At the hybrid DFT (HSE06) level, monoclinic BaSr3Np2N6 [C2/m, No. 12] shows a theoretical min. direct gap of 1.59 eV.